Simulation summary

Task: estimate the LDA result for face-centered cubic gold.
Answer: cell volume V 67.33 Å³ and number of atoms in the cell 4

Q: What does r2SCAN give for NiRhBe6 (space group Fm-3m)?
A: The volume of the unit cell (Z = 4) is 289.0 Å³ and the volume per atom is 9.030 Å³.

Task: estimate the PET-OMat-S (machine-learned potential) result for MnRhAs (space group P-62m).
Answer: cell volume 134.6 Å³ and number of atoms in the cell 9

Task: estimate the r2SCAN result for ZrIr2Si2 (space group I4/mmm).
Answer: unit-cell volume 155.2 Å³ and number of formula units Z 2

Q: What does PBEsol give for Sr2HfSe4 (space group P21/m)?
A: The unit cell volume (14 atoms) is 411.6 Å³.

Q: What does PBEsol give for Rb4InGa5 (space group Imm2)?
A: The cell volume V is 609.3 Å³, the number of formula units Z is 2 and the volume per atom is 30.47 Å³.

Task: estimate the PBEsol result for HgZn2SSe2 (space group I-4m2).
Answer: unit cell volume 279.4 Å³, number of formula units Z 2 and volume per atom 23.28 Å³

Q: What does r2SCAN give for HfAgZn4 (space group P4/mmm)?
A: The volume of the conventional unit cell is 93.96 Å³ and the number of formula units Z is 1.

Q: What does HSE12 give for MnCo (space group Pmma)?
A: The volume of the conventional unit cell (4 atoms) is 39.07 Å³.

Q: What does PBE give for CuBiS2 (space group I-42d)?
A: The conventional cell volume (Z = 4) is 398.7 Å³ and the volume per atom is 24.92 Å³.

Q: What does r2SCAN give for Be31InPTe31 (space group Cm)?
A: The unit cell volume is 2921 Å³, the number of atoms in the cell is 128 and the volume per atom is 22.82 Å³.

Q: What does r2SCAN give for LiZnFe2O4 (space group I-4m2)?
A: The unit cell volume is 148.0 Å³, the number of atoms in the cell is 16 and the volume per atom is 9.250 Å³.

Task: estimate the PET-OMAD-S (machine-learned potential) result for L10 AuCu (space group P4/mmm).
Answer: conventional cell volume (Z = 1) 28.37 Å³

Task: estimate the r2SCAN result for NbNiAl (space group Imma).
Answer: unit cell volume (12 atoms) 167.9 Å³ and volume per atom 13.99 Å³

Q: What does PBE+D3(BJ) give for AlGaN2 (space group P-6m2)?
A: The volume of the conventional unit cell is 60.40 Å³, the number of atoms in the cell is 4 and the volume per atom is 15.10 Å³.

Q: What does PBEsol give for Y2HfC3 (space group C2/m)?
A: The volume of the unit cell (Z = 2) is 173.9 Å³.

Q: What does r2SCAN give for Sc2(CN2)3 (space group C2/m)?
A: The unit cell volume is 240.5 Å³ and the number of atoms in the cell is 22.

Q: What does PET-MAD-S 1.6 (machine-learned potential) give for In5AlP6 (space group P3m1)?
A: The unit cell volume is 297.8 Å³, the number of atoms in the cell is 12 and the volume per atom is 24.82 Å³.

Task: estimate the r2SCAN result for ZrTaN3 (space group C222_1).
Answer: volume of the conventional unit cell 225.0 Å³, number of atoms in the cell 20 and volume per atom 11.25 Å³

Task: estimate the PBEsol result for MgZnO2 (space group P3m1).
Answer: unit cell volume 47.43 Å³ and number of formula units Z 1

Task: estimate the HSEsol result for Hf2N2Te (space group Immm).
Answer: unit cell volume (Z = 2) 187.2 Å³

Task: estimate the r2SCAN result for Mg3CuAl3Ge2 (space group P-62m).
Answer: unit cell volume (9 atoms) 155.2 Å³

Q: What does r2SCAN+rVV10 give for Ta4Nb4Ru (space group I4/mmm)?
A: The volume of the unit cell is 310.1 Å³ and the number of formula units Z is 2.

Q: What does PBE0 give for Na2Ca11Mg21Ga2O36 (space group P-3m1)?
A: The conventional cell volume (Z = 1) is 772.6 Å³.